{"compound": "CaVSi4O10", "space_group": "P4/ncc", "method": "r²SCAN+U", "field gradient Vzz (Ca) [×10²¹ V/m²]": -1.37, "field gradient's asymmetry (Ca)": 0.03, "quadrupole coupling size (Ca) [MHz]": 1.35, "highest NQR line (Ca) [MHz]": 0.289, "field gradient Vzz (V) [×10²¹ V/m²]": 13.9, "field gradient's asymmetry (V)": 0.75}
{"compound": "CaLaNi8B2", "space_group": "P6/mmm", "method": "DFT-r2SCAN", "field gradient Vzz (Ca) [×10²¹ V/m²]": 4.57, "field gradient's asymmetry (Ca)": 0.00, "quadrupole coupling size (Ca) [MHz]": 4.50, "highest NQR line (Ca) [MHz]": 0.965, "field gradient Vzz (La) [×10²¹ V/m²]": 8.31, "field gradient's asymmetry (La)": 0.00}
{"compound": "Ca3MgBr2Cl6", "space_group": "C2/m", "method": "r²SCAN+rVV10", "field gradient Vzz (Mg) [×10²¹ V/m²]": -0.69, "field gradient's asymmetry (Mg)": 0.50, "quadrupole coupling size (Mg) [MHz]": 3.34, "highest NQR line (Mg) [MHz]": 0.959, "field gradient Vzz (Br) [×10²¹ V/m²]": 9.14, "field gradient's asymmetry (Br)": 0.92}
{"compound": "Ba5BiAs2", "space_group": "I4/mcm", "method": "r²SCAN+rVV10", "field gradient Vzz (Bi) [×10²¹ V/m²]": -2.73, "field gradient's asymmetry (Bi)": 0.00, "quadrupole coupling size (Bi) [MHz]": 27.8, "highest NQR line (Bi) [MHz]": 4.64, "field gradient's asymmetry (As)": 0.99}
{"compound": "CoAl5", "space_group": "Pmma", "method": "DFT-r2SCAN", "field gradient Vzz (Co) [×10²¹ V/m²]": 1.73, "field gradient's asymmetry (Co)": 0.31, "quadrupole coupling size (Co) [MHz]": 17.5, "highest NQR line (Co) [MHz]": 3.72}
{"compound": "LaMnRhSi2", "space_group": "I-4m2", "method": "DFT-r2SCAN", "field gradient Vzz (La) [×10²¹ V/m²]": -3.47, "field gradient's asymmetry (La)": 0.58, "quadrupole coupling size (La) [MHz]": 17.3, "highest NQR line (La) [MHz]": 3.57, "field gradient Vzz (Mn) [×10²¹ V/m²]": 0.75, "field gradient's asymmetry (Mn)": 0.51}
{"compound": "ZrTa2Sn", "space_group": "Cmcm", "method": "DFT-r2SCAN", "field gradient Vzz (Zr) [×10²¹ V/m²]": -4.60, "field gradient's asymmetry (Zr)": 0.86, "quadrupole coupling size (Zr) [MHz]": 19.6, "highest NQR line (Zr) [MHz]": 5.30, "field gradient Vzz (Sn) [×10²¹ V/m²]": 2.56, "field gradient's asymmetry (Sn)": 0.87}
{"compound": "Cs8HfMo6O24", "space_group": "C2/m", "method": "DFT-r2SCAN", "field gradient Vzz (Hf) [×10²¹ V/m²]": -7.55, "field gradient's asymmetry (Hf)": 0.73, "quadrupole coupling size (Hf) [MHz]": 615, "highest NQR line (Hf) [MHz]": 124}
{"compound": "BaSr2(PO4)2", "space_group": "R-3m", "method": "DFT-r2SCAN", "field gradient Vzz (Ba) [×10²¹ V/m²]": -19.2, "field gradient's asymmetry (Ba)": 0.00, "quadrupole coupling size (Ba) [MHz]": 109, "highest NQR line (Ba) [MHz]": 54.7, "field gradient Vzz (Sr) [×10²¹ V/m²]": -1.53, "field gradient's asymmetry (Sr)": 0.00}
{"compound": "ScZnInSn", "space_group": "Pmmm", "method": "DFT-r2SCAN", "field gradient Vzz (Sc) [×10²¹ V/m²]": 0.21, "field gradient's asymmetry (Sc)": 0.10, "quadrupole coupling size (Sc) [MHz]": 1.14, "highest NQR line (Sc) [MHz]": 0.243, "field gradient Vzz (Zn) [×10²¹ V/m²]": 2.46, "field gradient's asymmetry (Zn)": 0.72}
{"compound": "Fe5Al2", "space_group": "R-3m", "method": "DFT-r2SCAN", "field gradient Vzz (Al) [×10²¹ V/m²]": 0.58, "field gradient's asymmetry (Al)": 0.00, "quadrupole coupling size (Al) [MHz]": 2.07, "highest NQR line (Al) [MHz]": 0.620}
{"compound": "Cs5KH6", "space_group": "C2/m", "method": "r²SCAN+rVV10", "field gradient Vzz (K) [×10²¹ V/m²]": -0.141, "field gradient's asymmetry (K)": 0.52, "quadrupole coupling size (K) [MHz]": 0.206, "highest NQR line (K) [MHz]": 0.108}
{"compound": "GaVO3", "space_group": "Cmcm", "method": "r²SCAN+U", "field gradient Vzz (Ga) [×10²¹ V/m²]": 3.29, "field gradient's asymmetry (Ga)": 0.21, "quadrupole coupling size (Ga) [MHz]": 13.6, "highest NQR line (Ga) [MHz]": 6.86, "field gradient Vzz (V) [×10²¹ V/m²]": 4.55, "field gradient's asymmetry (V)": 0.86}
{"compound": "ScCr2Ga4", "space_group": "I4/mmm", "method": "DFT-r2SCAN", "field gradient Vzz (Sc) [×10²¹ V/m²]": 3.11, "field gradient's asymmetry (Sc)": 0.00, "quadrupole coupling size (Sc) [MHz]": 16.5, "highest NQR line (Sc) [MHz]": 3.55, "field gradient Vzz (Cr) [×10²¹ V/m²]": -1.80, "field gradient's asymmetry (Cr)": 0.00}
{"compound": "AgV2O6H", "space_group": "C2/c", "method": "DFT-r2SCAN", "field gradient Vzz (H) [×10²¹ V/m²]": 0.72, "field gradient's asymmetry (H)": 0.03, "quadrupole coupling size (H) [MHz]": 0.050, "highest NQR line (H) [MHz]": 0.038}
{"compound": "SrCa2Cu2", "space_group": "P4/mbm", "method": "DFT-r2SCAN", "field gradient Vzz (Sr) [×10²¹ V/m²]": 2.40, "field gradient's asymmetry (Sr)": 0.00, "quadrupole coupling size (Sr) [MHz]": 17.7, "highest NQR line (Sr) [MHz]": 2.95, "field gradient Vzz (Ca) [×10²¹ V/m²]": 1.97, "field gradient's asymmetry (Ca)": 0.28}